Calculated properties

Task: estimate the HSE06 result for lithium tetraborate (I4_1cd).
Answer: calculated minimum vertical gap between the valence and conduction bands 7.56 eV
Experimentally, it has an optical gap of 7.3 eV (absorption edge).

Task: estimate the HSE06 result for C12H14N2O5 (P-1).
Answer: calculated minimum vertical gap between the valence and conduction bands 3.63 eV and calculated band-gap energy (incl. SOC) 3.56 eV